Crystal, Space group, Method, Result
Zr₂AgGe₂, No. 127, r2SCAN, 400–700 nm absorption cross section per volume of a sphere in water in the small-particle limit 11 μm²/μm³; 700–1350 nm absorption cross section per volume of a sphere in water in the small-particle limit 5.4 μm²/μm³
C₁₃H₁₄AgBF₄N₂S₂, No. 2, r2SCAN+rVV10, calculated lowest direct bandgap 2.86 eV